Calculated properties

As measured, AuCu3 (phase not stated) has a formation enthalpy of -6.84 kcal/mol (298.15 K). At the r2SCAN meta-GGA level, AuCu3 in Pmm2 (remark: doubtful: it includes the strain energy of another functional's geometry) shows an energy of formation of 0.0 eV/atom.